DFT results

Q: What does WC give for CoCu (Pm-3m)?
A: The theoretical bandgap is 0.00 eV.

Q: What does DFT-HSE06 give for Sr3RuO6 (C2/m) (-1.5% uniaxial strain along [100], other dimensions held)?
A: The maximum spin magnetic moment on a single atom is 1.444 μB.

Q: What does r²SCAN+U+rVV10 give for CaMn3Cl8 (R-3m) (at 300 K)?
A: The cubic anharmonic force as a percentage of the harmonic force at classical thermal displacements is 22, the Γ_4ph as a percentage of Γ_total for heat-carrying phonons is 13 and the percentage of κ_lat carried by phonon coherences is 12.

Q: What does r²SCAN+rVV10 give for Rb2PtAs (Cmcm)?
A: The μ_0M_s is 0.051 T and the DOS spin polarization at EF is -42 %.